Computed values

| compound | space group | method | wavenumber of the lowest-lying optical phonon at the Brillouin zone centre (negative if imaginary) [1/cm] |
|---|---|---|---|
| PbCd2Te3 | C2/c | PET-OMAD-S (machine-learned potential) | 32.60 |
| tetragonal IrCu7 | P4/mmm, tetragonal | PBEsol | 110.9 |